When a (111)-oriented VB₃ surface [C2/m, No. 12] (slab: large) is calculated with RPBE, the adsorption energy of C by RPBE is 2.28 eV, the adsorption energy of O by RPBE is -0.97 eV and the adsorption energy of C less that of O by RPBE is 3.25 eV.
When RuIn15Sb16 [I-4m2] is calculated with RPBE (remark: +2.42 eV on another face), the adsorption energy of C by RPBE is 2.94 eV.